Computed values

monoclinic Ti6TaIn3 in P2_1/m; r2SCAN; field gradient Vzz (Ta) 23.6 ×10²¹ V/m²; field gradient's asymmetry (Ta) 0.06; quadrupole coupling size (Ta) 1808 MHz; highest NQR line (Ta) 387 MHz
monoclinic PtZn2Ga8 in C2/m; r2SCAN; field gradient Vzz (Zn) 6.85 ×10²¹ V/m²; field gradient's asymmetry (Zn) 0.24; quadrupole coupling size (Zn) 20.2 MHz; highest NQR line (Zn) 5.99 MHz
2M-CaZrTi2O7; r2SCAN; field gradient Vzz (Ca) -1.12 ×10²¹ V/m²; field gradient's asymmetry (Ca) 0.60; quadrupole coupling size (Ca) 1.11 MHz; highest NQR line (Ca) 0.228 MHz; field gradient Vzz (Zr) 4.56 ×10²¹ V/m²; field gradient's asymmetry (Zr) 0.45
tetragonal Ba2ZnGa3Sn4 in P-4m2; r2SCAN; field gradient Vzz (Ba) 0.76 ×10²¹ V/m²; field gradient's asymmetry (Ba) 0.28; quadrupole coupling size (Ba) 4.35 MHz; highest NQR line (Ba) 2.20 MHz; field gradient Vzz (Zn) -0.62 ×10²¹ V/m²; field gradient's asymmetry (Zn) 0.00
monoclinic KAuHfTe3 in P2_1/m; r2SCAN+rVV10; field gradient Vzz (K) 0.62 ×10²¹ V/m²; field gradient's asymmetry (K) 0.74; quadrupole coupling size (K) 0.910 MHz; highest NQR line (K) 0.494 MHz; field gradient Vzz (Hf) -11.1 ×10²¹ V/m²
cubic Y12Pd6Bi in Im-3; r2SCAN; field gradient Vzz (Y) -4.63 ×10²¹ V/m²; field gradient's asymmetry (Y) 0.91; field gradient Vzz (Pd) -18.4 ×10²¹ V/m²; field gradient's asymmetry (Pd) 0.85; quadrupole coupling size (Pd) 294 MHz; highest NQR line (Pd) 79.6 MHz
orthorhombic BaPt5Si2 in Immm; r2SCAN; field gradient Vzz (Ba) -3.02 ×10²¹ V/m²; field gradient's asymmetry (Ba) 0.22; quadrupole coupling size (Ba) 17.2 MHz; highest NQR line (Ba) 8.69 MHz; field gradient Vzz (Si) 3.01 ×10²¹ V/m²; field gradient's asymmetry (Si) 0.25
ZrTiCo2 in Cmcm; r2SCAN; field gradient Vzz (Zr) -0.51 ×10²¹ V/m²; field gradient's asymmetry (Zr) 0.24; quadrupole coupling size (Zr) 2.19 MHz; highest NQR line (Zr) 0.648 MHz; field gradient Vzz (Ti) -0.34 ×10²¹ V/m²; field gradient's asymmetry (Ti) 0.64
La6GaSn2 in P-62m; r2SCAN; field gradient Vzz (Ga) -3.83 ×10²¹ V/m²; field gradient's asymmetry (Ga) 0.01; quadrupole coupling size (Ga) 15.9 MHz; highest NQR line (Ga) 7.93 MHz; field gradient Vzz (Sn) 5.11 ×10²¹ V/m²; field gradient's asymmetry (Sn) 0.00
rhombohedral Cs2Pa3OsO12 in R-3m; r2SCAN; field gradient Vzz (Cs) 0.79 ×10²¹ V/m²; field gradient's asymmetry (Cs) 0.14; quadrupole coupling size (Cs) 0.065 MHz; highest NQR line (Cs) 0.014 MHz
monoclinic Tl2TiCl4F2 in C2/m; r2SCAN+rVV10; field gradient Vzz (Cl) 7.47 ×10²¹ V/m²; field gradient's asymmetry (Cl) 0.69; quadrupole coupling size (Cl) 14.7 MHz; highest NQR line (Cl) 7.93 MHz; field gradient Vzz (F) 3.67 ×10²¹ V/m²; field gradient's asymmetry (F) 0.31
tetragonal Li4TiSe4 in I-42m; r2SCAN; field gradient Vzz (Ti) 0.63 ×10²¹ V/m²; field gradient's asymmetry (Ti) 0.00; quadrupole coupling size (Ti) 3.79 MHz; highest NQR line (Ti) 0.812 MHz; field gradient Vzz (Se) 0.66 ×10²¹ V/m²; field gradient's asymmetry (Se) 0.44